Simulation summary

BaZnMoF7 (P21/c) / r2SCAN+U shifted to the HSE06 gap / refractive index at long wavelengths: 1.61 / electronic permittivity: 2.59 / refractive index at 589 nm: 1.62 / birefringence at long wavelengths: 0.011 / birefringence at 589 nm: 0.012 / Abbe number: 63